Calculated properties

Formula	Space group	Method	Result
tetragonal Ba2BiInO6	I4/mmm	r2SCAN	cell volume V 607.6 Å³; number of atoms in the cell 40
Li2PdSb	F-43m	r2SCAN	cell volume 255.2 Å³; number of atoms in the cell 16
UMn4P2	P42/mnm	PBE	unit cell volume (Z = 2) 184.4 Å³
hawleyite (cadmium sulfide)	-	HSE06	volume of the unit cell (Z = 4) 203.9 Å³